First-principles data

crystal  symmetry  functional  volume scaling exponent of the magnetic moment  hydrostatic bulk modulus [GPa]
InMoO₄  P2₁/c, monoclinic  r2SCAN+U  0.27  171